Compound  Symmetry  System  Theory  Remark  Result
N2 Nb1 Ti1  Pmc2₁, no. 26  -  DFT-LDA  doubtful: it includes the strain energy of another functional's geometry  E_form -1.93 eV per atom
Ir1 Mg6 Pt2  P-3m1, no. 164  -  r2SCAN meta-GGA  metallic, and in good metals electrons carry most of the heat  ratio of bulk to shear moduli (K/G) 2.86; longitudinal wave speed c_L 3.98 km/s; v_t 1.94 km/s; mean sound speed 2.18 km/s; Debye temp. 254 K; minimum lattice contribution to the thermal conductivity 0.67 W/(m·K)
Cs2 Np1 Pu2 S6  C2/m, no. 12  -  r2SCAN+rVV10  -  valence-band effective DOS at 300 K 8.1e+20 cm^-3; E(VB) − E(VB−1) in the spin channel of the valence-band maximum 0.00 eV; absolute VBM↑–VBM↓ separation 1.64 eV
Co1 Fe2 Ga1 N1  P4/mmm, no. 123  -  r2SCAN meta-GGA  -  N(E_F) 0.56 per eV per atom
Cs1 S2 Tb1  P6₃/mmc, no. 194  -  HSE06 hybrid DFT  4f levels left out  calculated minimum direct band gap 3.70 eV
Au1 In1 La4  P2₁/m, no. 11  -  r2SCAN meta-GGA  -  D(E_F) with spin-orbit interaction 1.00 per eV per atom
H3 O2  C2/c, no. 15  -  r2SCAN+rVV10  -  rms displacement of H along the a axis at 298 K 0.226 angstrom; rms vibrational amplitude of H in the b direction at 298 K 0.234 angstrom; 298 K rms displacement ⟨u_c²⟩^(1/2) of hydrogen atoms 0.204 angstrom; rms displacement of O along the a axis at 298 K 0.200 angstrom; rms vibrational amplitude of O in the b direction at 298 K 0.215 angstrom; 298 K rms displacement ⟨u_c²⟩^(1/2) of oxygen atoms 0.176 angstrom
Co2 F8 Na1 Ni1  Cmmm, no. 65  -  r2SCAN+U  -  EFG V_zz (Na) 0.68 ×10²¹ V/m²; η_Q(Na) 0.28; modulus of the sodium nuclear quadrupole coupling e²Qq/h 1.72 MHz; Na NQR frequency ν_NQR (highest line) 0.871 MHz; EFG V_zz (Ni) 2.22 ×10²¹ V/m²; η_Q(Ni) 0.14
Ag5 Br6  C2/m, no. 12  -  r2SCAN+rVV10  -  4d-projected electron count per Ag site in the occupied bands 9.9; DOS-weighted average of E − E_F over occupied Ag 4d states -2.77 eV; 4p-projected electron count per Br site in the occupied bands 5.5; DOS-weighted average of E − E_F over occupied Br 4p states -2.83 eV
Ge1 Ir1 La1  I4₁md, no. 109  -  r2SCAN meta-GGA  -  Im ε_inter at ħω = 3 eV 13; Im ε_inter at ħω = 5 eV 8.8
CuSbS₂(001) (Pnma) on a CdZnTe₂(001) (P-4m2) [zincblende (100)] substrate  -  -  r2SCAN+rVV10  -  work of separation W_sep 0.441 J/m^2; smallest cross-interface atomic separation 2.35 angstrom; interfacial dipole -0.599 eV
Ba2 N2 Te1  C2/c, no. 15  -  r2SCAN+rVV10  -  atomic volume 28.0 Å³ per atom
Cu1 Mg1 Sc1 Zn1  P-43m, no. 215  -  PET-MAD-S 1.6 (machine-learned potential)  -  B_0 65 GPa
Al2Ga2N2PAs  Fmm2  -  r2SCAN+SOC  -  E_form -0.53 eV per atom
C1 O7 Si1 Y2  P-1, no. 2  -  r2SCAN meta-GGA  -  thermal expansion coefficient along the a axis at 300 K 7.4 10⁻⁶/K; axial thermal expansivity (1/b)(db/dT) at 300 K 4.6 10⁻⁶/K; linear thermal expansion coefficient along the c axis at 300 K 9.3 10⁻⁶/K
O1 Y6  Pnma, no. 62  -  r2SCAN meta-GGA  -  B_0 52 GPa
Ge3 Pb1 Se4  Pm, no. 6  -  r2SCAN+rVV10  -  calculated E_gap 0.94 eV
Ni5Sn  Cmmm  -  PBEsol+DMFT  -  largest screened d-shell local moment in the paramagnetic phase 0.192 Bohr magnetons; largest unscreened (instantaneous) d-shell local moment 1.014 Bohr magnetons; quasiparticle mass enhancement 1.816
disilicon dinitride oxide (Si₂N₂O)  Cmc2₁, no. 36  Al_{Si}-Va_{N} complex  HSE06 hybrid DFT  Al_Si–v_N can rearrange into a lower defect; v_N(0) can rearrange into a lower defect; v_N can rearrange into a lower defect  pairing energy for Al_{Si}⁻ + Va_{N}⁰ → (Al_{Si}–Va_{N})⁻ (energy released on pairing) 0.57 eV
Fddd TiSi2(001) on R-3m KDyS2(0001)  -  -  r2SCAN+rVV10  this method failed a lab check: work of separation  work of separation W_sep 0.27 J/m^2
Au1 Bi2 Sn3 Sr3  P-62m, no. 189  -  r2SCAN+rVV10  -  D(E_F) with spin-orbit interaction 0.50 per eV per atom
Ge1 O4 Pd1  C2/m, no. 12  Oᵢ center, atomic chemical potentials pinned by the products of host decomposition  r2SCAN+rVV10 with HSE06 band edges  -  formation energy at the VBM for charge state 0 2.08 eV; formation energy at the VBM for charge state -1 5.44 eV
C₆H₁₀CoO₆  C2/c, no. 15  -  r2SCAN+U+rVV10  -  CBM effective mass 14.00 m₀
Al1 O3 Ru1  P-1, no. 2  spin polarization neglected  r2SCAN meta-GGA  -  E_form -2.03 eV per atom